Computed values

Al4 Co1 Sc2 Si2 (I4/mmm) by r²SCAN → bulk modulus 110 GPa
Ti3PdZn2 (P4mm) by r²SCAN → bulk modulus 137 GPa
O5 V3 (C2/c) by r2SCAN+U → bulk modulus 141 GPa; vs experiment: O5 V3 (phase not stated): bulk modulus 269 GPa (single crystal, isothermal, linear P-V fit to 5.5 GPa, static compression)
In2Al2PSb2As (Pmm2) by GGA-PBEsol → bulk modulus 57 GPa
Bi1 Te2 Ti1 (P6̄m2) by HSE → bulk modulus 49 GPa
B6 Co21 U2 (Fm3̄m) by r²SCAN → bulk modulus 235 GPa
Rh by r2SCANh → bulk modulus 296 GPa; vs experiment: bulk modulus 267 GPa (fcc, 300 K)
Cu1 Pd2 Pt2 (Immm) by r²SCAN → bulk modulus 213 GPa
F1 O2 Ru1 (Pnna) by r²SCAN → bulk modulus 54 GPa
In1 Y2 Zn7 (P4̄m2) by r²SCAN → bulk modulus 83 GPa
RhS4 (P21/c) by r2SCAN+rVV10 → bulk modulus 39 GPa
Ba3 O7 Pd2 (I4/mmm) by r²SCAN → bulk modulus 117 GPa